{"formula": "TiSBr", "sg": "Pmmn, #59", "xc": "r²SCAN+D4", "total magnetic moment [μB/formula unit]": 0.00}
{"formula": "PdPtNi₂", "sg": "P4/mmm, #123", "xc": "SCAN", "total magnetic moment [μB/formula unit]": 2.64}
{"formula": "Li₃Ti₃Ta₅Ir₈Si₈", "sg": "Amm2, #38", "xc": "DFT-r2SCAN", "total magnetic moment [μB/formula unit]": 0.00}
{"formula": "Cs2ReI6", "sg": "Fm-3m", "xc": "r²SCAN+rVV10", "total magnetic moment [μB/formula unit]": 0.00}
{"formula": "CaCoF₄", "sg": "I4₁/a, #88", "xc": "DFT-PBEsol", "remark": "other calculations of this phase find no net moment", "total magnetic moment [μB/formula unit]": 3.0}
{"formula": "CsRuRhP2", "sg": "I-4m2", "xc": "r²SCAN+rVV10", "total magnetic moment [μB/formula unit]": 0.00}
{"formula": "SrBiO2(NO3)", "sg": "Cmcm", "xc": "DFT-r2SCAN", "total magnetic moment [μB/formula unit]": 0.00}
{"formula": "FeCo₅Ga₄", "sg": "P4/mmm, #123", "xc": "DFT-r2SCAN", "total magnetic moment [μB/formula unit]": 5.04}
{"formula": "CaMg₇Hg₈O₁₆", "sg": "C2/m, #12", "xc": "r²SCANh", "total magnetic moment [μB/formula unit]": 0.00}
{"formula": "CeGdCl₃", "sg": "C2/m, #12", "xc": "r²SCAN+U", "total magnetic moment [μB/formula unit]": 0.00}
{"formula": "Co₄Mn₉O₂₆", "sg": "C2/c, #15", "xc": "r²SCAN+U+rVV10", "total magnetic moment [μB/formula unit]": 27.00}
{"formula": "Li₂Pt", "sg": "P6/mmm, #191", "xc": "DFT-r2SCAN", "total magnetic moment [μB/formula unit]": 0.00}
{"formula": "Mn3Ir", "sg": "I4/mmm", "xc": "DFT-r2SCAN", "remark": "doubtful; other calculations of this phase find no net moment", "total magnetic moment [μB/formula unit]": 3.58}
{"formula": "Zn₄Te₃Se", "sg": "R3m, #160", "xc": "DFT-HSE06", "total magnetic moment [μB/formula unit]": 0.00}
{"formula": "CaThF₆", "sg": "Pmma, #51", "xc": "DFT-PBEsol", "total magnetic moment [μB/formula unit]": 0.00}
{"formula": "Fe₆ZnSn", "sg": "P2/m, #10", "xc": "DFT-PBE", "remark": "another spin order may be lower", "total magnetic moment [μB/formula unit]": 14.78}
{"formula": "MnAl₂S₂Se₂", "sg": "P1, #1", "xc": "TPSS", "remark": "another spin order may be lower", "total magnetic moment [μB/formula unit]": 5.00}
{"formula": "Sr₁₂LaCu₁₂Sc₁₁Se₃₆", "sg": "C2/m, #12", "xc": "DFT-r2SCAN", "total magnetic moment [μB/formula unit]": 0.00}
{"formula": "Gd₂CN₂O₂", "sg": "P3̄m1, #164", "xc": "DD-RSH-CAM", "remark": "other calculations of this phase find no net moment", "total magnetic moment [μB/formula unit]": 14.0}
{"formula": "Mn6Ti2C5", "sg": "R-3m", "xc": "DFT-PBE", "total magnetic moment [μB/formula unit]": 0.00}
{"formula": "Lu₆O₇S₂", "sg": "Pm, #6", "xc": "DFT-PBE", "total magnetic moment [μB/formula unit]": 0.00}
{"formula": "chalcopyrite BeSnP₂", "xc": "DFT-HSE06", "total magnetic moment [μB/formula unit]": 0.00}
{"formula": "K3CaH5", "sg": "P4/mbm", "xc": "DFT-r2SCAN", "total magnetic moment [μB/formula unit]": 0.00}
{"formula": "LaCuOS", "sg": "P4/nmm, #129", "xc": "HSE06+D3", "total magnetic moment [μB/formula unit]": 0.00}